Computed values

## monoclinic gallium monotelluride
r²SCAN+rVV10 results
computed band gap: 1.3 eV
expt.: band gap 1.8 eV (layered, 0 K)

## (001)-oriented tetragonal Ca3Ti2O7 surface (I4/mmm), top layer TiO2, then Ca, from the bulk band edges
DFT-r2SCAN results
surface electron affinity: 3.9 eV

## tetragonal Rb2TiIBr5 (I4mm)
r²SCAN+rVV10 results
electron density-of-states effective mass: 7.0 m0
N_c at room temperature: 4.6e+20 cm⁻³
energy separation to the next conduction band: 0.00 eV
effective mass (holes): 1.1 m0
hole density-of-states effective mass: 2.4 m0
VB effective density of states at room temperature: 9.4e+19 cm⁻³

## K6PbSe4 (P63mc)
r²SCAN+rVV10 results
enthalpy of formation: -1.2 eV atom⁻¹

## monoclinic NiAu2GaO6 (C2/c), temp. 600 K
r²SCAN+U results
median group speed of heat-carrying modes in the direction of poorest heat conduction: 1.6 km/s
κ-weighted median phonon lifetime for transport along the least conductive direction: 8.2 ps

## tetragonal K2SrNp2O7 (I4/mmm)
DFT-r2SCAN results
convex hull distance ΔE_hull: 60 meV per atom
cohesion energy: 5.63 eV atom⁻¹
crystal density: 6.14 g/cm³
formation energy per atom including spin-orbit coupling: -2.979 eV atom⁻¹

## triclinic Li5Ni3Sn2O10 (P-1)
r²SCAN+U results
cell volume per atom: 9 A^3/atom

## beta-RbSmMo2O8
DFT-r2SCAN results
electric field gradient V_zz at Rb: 3.34 ×10²¹ V/m²
(V_xx − V_yy)/V_zz at the Rb site: 0.57
magnitude of e²qQ/h at the Rb site: 10.8 MHz
highest Rb NQR frequency: 5.67 MHz
electric field gradient V_zz at Mo: -8.37 ×10²¹ V/m²
(V_xx − V_yy)/V_zz at the Mo site: 0.32

## CoSi2(111) [Fm-3m] on top of RbLuO2(10-14) [R-3m]
r²SCAN+rVV10 with HSE06 band edges results
remark: this method failed a lab check: a barrier's change between two metals on one substrate
barrier height Φ_Bn: 2.48 eV
barrier height Φ_Bp: 2.69 eV

## fluorite calcium difluoride, lanthanum substitutional on calcium next to an oxygen substitutional on fluorine
DFT-r2SCAN results
remark: the host may rearrange around La_Ca–O_F(+2); the host may rearrange around O_F(+1)
binding energy E_b (La_Ca^{•} + O_F^{•} → (La_Ca-O_F)^{••}, positive = bound): -0.43 eV

## tetragonal Ni2Pd9Zn (P4/mmm)
DFT-r2SCAN results
volume magnetization μ_0M: 0.28 T

## Hf2TiIrO8 (C2/m), -3% biaxial strain in the (001) plane
DFT-HSE06 results
total magnetic moment per atom: 0.1 μB/atom

## orthorhombic RuRh3Al4 (Pmmm)
DFT-HSE06 results
electronic DOS in a window of about ±0.4 eV centered on the Fermi energy: 0.135 states/eV per atom

## monoclinic RbCu3Te2 (C2/m)
r²SCAN+rVV10 results
Wulff shape elongation: 1.14
flatness of the equilibrium crystal shape: 1.07
relative area of the most exposed facet family in the Wulff construction: 26 %
weighted surface energy of the Wulff shape: 0.43 J/m²
energy of formation of a 5 nm nanocrystal: -0.308 eV atom⁻¹
equilibrium morphology sphericity: 0.937

## La2NiCuZn4 (Amm2)
DFT-r2SCAN results
bare conduction-electron plasma energy E_p: 3.39 eV
minimum principal-axis bare plasma energy ħω_p,min: 2.65 eV
first (lowest) plasmon energy: 12.55 eV
localised surface plasmon Q factor (−ε_1/ε_2) for 633 nm light: 0.05
absorptance averaged over the solar spectrum in the opaque limit: 39 %
visible light transmittance of a 10 nm film: 18 %

## I4/m Zr5Te4(110) on I41md TaP(001), fit 2
r²SCAN+rVV10 results
minimum interfacial distance: 2.67 Å
contact potential difference Φ(film) − Φ(substrate): -1.07 eV

## P63/mmc Be(0001) on Fm-3m NbC(100)
r²SCAN+rVV10 results
interface separation energy: 2.00 J/m²
minimum interfacial distance: 1.82 Å
contact potential difference Φ(film) − Φ(substrate): 1.79 eV

## (11-20)-oriented rhombohedral PdAuIn surface (R-3m), 4.4 Å thick layer
HSEsol+SOC results
computed band gap: 0.0 eV

## monoclinic BaSr2Mn2Si4O14 (C2)
r²SCAN+U results
C46: 4.4 GPa

## Bi2S2Te (R3m)
GW (G0W0@r²SCAN) results
computed band gap: 1.2 eV

## (010)-oriented orthorhombic MnFeGe surface (Pmmn), top layer MnFeGe, then MnFeGe
DFT-r2SCAN results
surface energy σ: 1.7 J/m²

## monoclinic Y6Ge2Te3S (C2/m)
r²SCAN+rVV10 results
mean atoms-in-molecules (AIM) charge on Y: 1.72 e
mean atoms-in-molecules (AIM) charge on Ge: -2.16 e
mean atoms-in-molecules (AIM) charge on Te: -1.43 e
mean atoms-in-molecules (AIM) charge on S: -1.67 e

## orthorhombic KCaClBr2 (Cmcm)
DFT (LDA) results
hole eff. mass (directional harmonic avg.): 1.147 m0

## orthorhombic MnCo5 (Cmmm)
DFT-r2SCAN results
electric field gradient V_zz at Mn: 0.13 ×10²¹ V/m²
(V_xx − V_yy)/V_zz at the Mn site: 0.64
magnitude of e²qQ/h at the Mn site: 1.05 MHz
highest Mn NQR frequency: 0.295 MHz